{"formula": "Cu4O9P2", "sg": "Pnma, #62", "xc": "r2SCAN+U", "E_f [eV/atom]": -1.64}
{"formula": "ZnWV", "sg": "P3m1, #156", "xc": "MS-PBEl", "E_f [eV/atom]": 0.13}
{"formula": "BiTcMo8", "sg": "Cmcm, #63", "case": "ISPIN = 1", "xc": "r2SCAN+rVV10", "E_f [eV/atom]": 0.03}
{"formula": "MgSb2S4", "sg": "C2/m", "xc": "r2SCAN+rVV10", "E_f [eV/atom]": -0.70}
{"formula": "PdAg2Zn4", "sg": "P2/m", "xc": "r²SCAN", "E_f [eV/atom]": -0.13}
{"formula": "Li2MgTiCu2Ga2", "sg": "P-4m2", "xc": "GGA-PBEsol", "E_f [eV/atom]": -0.24}
{"formula": "L21 SnZrNi2", "xc": "vdW-DF2", "E_f [eV/atom]": -0.36}
{"formula": "Lu2S2BrCl", "sg": "Pmm2, #25", "xc": "r2SCAN+rVV10", "E_f [eV/atom]": -2.35}
{"formula": "Au6ScY5", "sg": "Immm, #71", "xc": "r²SCAN", "E_f [eV/atom]": -0.90}
{"formula": "SnPdSrSb", "sg": "Cmcm, #63", "xc": "r2SCAN+rVV10", "E_f [eV/atom]": -0.79}
{"formula": "Li3Ni4SbO8", "sg": "C2/m", "xc": "r2SCAN+U", "E_f [eV/atom]": -1.65}
{"formula": "BiRh3Mg3", "sg": "R-3m, #166", "xc": "r²SCAN", "E_f [eV/atom]": -0.42}
{"formula": "MoLaO4", "sg": "C2/c, #15", "xc": "r2SCANh", "E_f [eV/atom]": -2.89}
{"formula": "Zn5Au", "sg": "P-62m, #189", "xc": "r²SCAN", "E_f [eV/atom]": -0.12}
{"formula": "AuAg2Nb", "sg": "I4/mmm, #139", "xc": "MACE-MPA-0 (machine-learned potential)", "remark": "doubtful: it relaxed to a cell whose proportions differ from the given one's by over 8%", "E_f [eV/atom]": 0.24}
{"formula": "In6PN2Sb3", "sg": "Cm", "xc": "GGA-PBEsol", "E_f [eV/atom]": 0.22}